Simulation summary

TaTe4I [P-1, no. 2], bromine replacing iodine, reservoirs: phases into which the host would decompose by r2SCAN+rVV10 with HSE06 band edges → ΔHf (EF = E_VBM + Eg/2) 0.29 eV
CdBe2Se3 [Fdd2], Br on Se's site, site 16b at 0.03 0.42 0.62, in the growth that favours it most by r2SCAN with HSE06 band edges → ΔHf (EF = E_VBM + Eg/2) 0.76 eV